Simulation summary

Compound & Symmetry & Theory & Result \\
\hline
tetragonal Ru₂Na₂Ge₂B & I4/mmm & r²SCAN & cell volume V 248.9 Å³; number of atoms in the cell 14 \\
cubic lead neodymium oxide (Pb₂Nd₂O₇) & Fd3̄m & r²SCAN & unit cell volume 1292 Å³; number of formula units Z 8 \\
rhombohedral bismuth antimonide (Bi₃Sb) & R3m & r²SCAN+rVV10 & volume of the conventional unit cell (hexagonal axes) 411.8 Å³; number of atoms in the cell 12 \\
PbCd4Se2Te3 & I-4m2 & GGA-PBEsol & unit cell volume (Z = 2) 676.6 Å³ \\